{"compound": "Ta5Re3", "space_group": "P4/mmm", "method": "the RPA on formation and cohesion (on r²SCAN's orbitals)", "formation energy in the random phase approximation [eV/atom]": -0.39, "RPA cohesive energy [eV/atom]": 8.39}
{"compound": "NdSb", "space_group": "Fm-3m", "method": "the RPA on formation and cohesion (on r²SCAN's orbitals)", "formation energy in the random phase approximation [eV/atom]": -1.19, "expt.": "formation enthalpy = -58.8 kcal/mol (NaCl type)"}
{"compound": "triclinic SnS6", "space_group": "No. 2", "method": "the RPA on formation and cohesion (on r²SCAN's orbitals)", "remark": "from white Sn", "formation energy in the random phase approximation [eV/atom]": -0.20}
{"compound": "monoclinic Hf2ZrO", "space_group": "No. 9", "method": "the RPA on formation and cohesion (on r²SCAN's orbitals)", "remark": "from hcp Zr", "formation energy in the random phase approximation [eV/atom]": -1.44}
{"compound": "Ti3Al", "space_group": "P63/mmc", "method": "the RPA on formation and cohesion (on r²SCAN's orbitals)", "remark": "from hcp Ti", "formation energy in the random phase approximation [eV/atom]": -0.28, "expt.": "formation enthalpy = -23.5 kcal/mol, or -0.255 eV/atom (298 K)"}
{"compound": "B2 VRu", "method": "the RPA on formation and cohesion (on r²SCAN's orbitals)", "formation energy in the random phase approximation [eV/atom]": -0.27}